Computed values

r²SCAN predicts that FeAgAl₂ in P4/mmm (remark: metallic, and in good metals electrons carry most of the heat) has a ratio of bulk to shear moduli (K/G) of 1.89, a longitudinal wave speed c_L of 5.63 km/s, a transverse wave speed c_T of 3.14 km/s, a mean acoustic wave velocity of 3.49 km/s, a Debye characteristic temperature of 431 K and a minimum lattice thermal conductivity of 1.1 W/m-K.
r²SCAN predicts that spinel Lu₂CdS₄ has a ratio of bulk to shear moduli (K/G) of 2.73, a longitudinal wave speed c_L of 4.29 km/s, a transverse wave speed c_T of 2.12 km/s, a mean acoustic wave velocity of 2.38 km/s, a Debye characteristic temperature of 246 K and a minimum lattice thermal conductivity of 0.57 W/m-K.
r²SCAN gives Sr₄TiRuO₈ in Cmmm a ratio of bulk to shear moduli (K/G) of 1.99, a longitudinal wave speed c_L of 6.41 km/s, a transverse wave speed c_T of 3.52 km/s, a mean acoustic wave velocity of 3.92 km/s, a Debye characteristic temperature of 488 K and a minimum lattice thermal conductivity of 1.3 W/m-K.
r2SCAN+U predicts that Ca₂LaMoO₆ in P-1 has a ratio of bulk to shear moduli (K/G) of 2.17, a longitudinal wave speed c_L of 6.59 km/s, a transverse wave speed c_T of 3.52 km/s, a mean acoustic wave velocity of 3.94 km/s, a Debye characteristic temperature of 475 K and a minimum lattice thermal conductivity of 1.2 W/m-K.